{"formula": "SnCdAgCuS4", "sg": "I-4", "xc": "MS-PBEl", "unit cell volume (Z = 2) [Å³]": 372.0}
{"formula": "Cd3Ga2SnO8", "sg": "Cm", "xc": "MACE-MPA-0 (machine-learned potential)", "unit cell volume [Å³]": 374.2, "number of atoms in the cell": 28}
{"formula": "AuAgBr4", "sg": "C2/c", "xc": "rev-vdW-DF2", "unit cell volume (Z = 4) [Å³]": 674.4}
{"formula": "Nowotny–Juza ZnLiP", "xc": "PBE", "unit cell volume (Z = 4) [Å³]": 189.8}
{"formula": "NiFeHTeO6", "sg": "Pc", "xc": "r²SCAN+U", "unit cell volume (20 atoms) [Å³]": 199.0}
{"formula": "Pb2VO2(SeO3)2Cl", "sg": "P21", "xc": "PBE+U", "unit cell volume [Å³]": 469.8, "number of formula units Z": 2}
{"formula": "OsFeO4", "sg": "P2/c", "xc": "r²SCAN+U", "unit cell volume [Å³]": 126.2, "number of atoms in the cell": 12, "volume per atom [Å³]": 10.52}
{"formula": "TiSi2C3", "sg": "P3m1", "xc": "r2SCAN", "unit cell volume (12 atoms) [Å³]": 134.8, "volume per atom [Å³]": 11.23}
{"formula": "CuInO", "sg": "Aem2", "xc": "PBE", "unit cell volume [Å³]": 427.3, "number of formula units Z": 8, "volume per atom [Å³]": 17.80}
{"formula": "Cu2BaSi", "sg": "Pmmn", "xc": "optB88-vdW", "unit cell volume (Z = 2) [Å³]": 170.2}
{"formula": "TaLi7O6", "sg": "R3", "xc": "r2SCAN", "unit cell volume (hexagonal axes, Z = 3) [Å³]": 385.6, "volume per atom [Å³]": 9.180}
{"formula": "ordered In0.2Al0.8P", "sg": "Cmc2_1", "xc": "r2SCAN", "unit cell volume [Å³]": 858.8, "number of atoms in the cell": 40}
{"formula": "PbCdSe2", "sg": "P4/mmm", "xc": "r2SCAN", "unit cell volume [Å³]": 105.1, "number of atoms in the cell": 4}
{"formula": "Mn4Ir2Co4CuAuAl4", "sg": "I-42m", "xc": "PBEsol", "unit cell volume [Å³]": 400.8, "number of formula units Z": 2, "volume per atom [Å³]": 12.52}
{"formula": "rock-salt CdTe", "xc": "PBE", "unit cell volume (Z = 4) [Å³]": 230.4, "volume per atom [Å³]": 28.81}
{"formula": "SnCdPb2Te4", "sg": "Cmmm", "xc": "r2SCAN", "unit cell volume (Z = 2) [Å³]": 522.0}